spin-polarised G0W0@HSE06 (with r²SCAN+U's spin-orbit coupling added) run on FeHfMgO₆V in R3, start: HSE06 finished: band gap by G0W0 from HSE06 with spin-orbit coupling = 2.80 eV, splitting of the conduction edge between the spins by G0W0 from HSE06 with spin-orbit coupling = 1.79 eV, margin from the conduction edge up to the lowest empty d level by G0W0 from HSE06 with spin-orbit coupling = 0.00 eV